{"compound": "orthorhombic Ni₂Pt₃Ta₃", "space_group": "Immm", "method": "r2SCAN", "average Bader volume of Ta [Å3]": 13.1, "average Bader volume of Ni [Å3]": 11.7, "average Bader volume of Pt [Å3]": 18.5}
{"compound": "orthorhombic Ni₂Sn₂Y₃", "space_group": "Immm", "method": "r2SCAN", "average Bader volume of Y [Å3]": 17.3, "average Bader volume of Ni [Å3]": 20.7, "average Bader volume of Sn [Å3]": 35.2}